{"compound": "MoCrCo2", "space_group": "P4/mmm", "method": "DFT-r2SCAN", "R(450 nm) [%]": 63, "R(550 nm) [%]": 62, "R(633 nm) [%]": 63, "R(650 nm) [%]": 63}
{"compound": "YTiSi3", "space_group": "P63/mmc, #194", "method": "DFT-r2SCAN", "abs. cross section per particle volume (small sphere in water, 400–700 nm) [μm²/μm³]": 11, "abs. cross section per particle volume (small sphere in water, 700–1350 nm) [μm²/μm³]": 4.8}